Computed values

HSE06+D3 gives AgCu2PSe4 (I-4) a total spin moment of 0.00 μB/formula unit.

DFT-PBEsol predicts that Fe6Co3Ni3Pt2 (Amm2) (remark: another spin order may be lower) has a total spin moment of 24.07 μB/formula unit.

DD-RSH-CAM predicts that Ni2FeTaO6 (R3) (remark: other calculations of this phase find no net moment) has a total spin moment of 5.0 μB/formula unit.

DFT-r2SCAN predicts that In2Ge (P-4m2) has a total spin moment of 0.00 μB/formula unit.

r2SCAN+rVV10 predicts that GdHBrCl (P-6m2) has a total spin moment of 0.00 μB/formula unit.

DFT-HSE06 gives BaPbF4 (R-3m) a total spin moment of 0.00 μB/formula unit.

HISS predicts that MnRh2Pt6 (C2/m) (remark: not the ground state) has a total spin moment of 9.61 μB/formula unit.

r2SCAN+rVV10 gives BaHgO2 (P21212) a total spin moment of 0.00 μB/formula unit.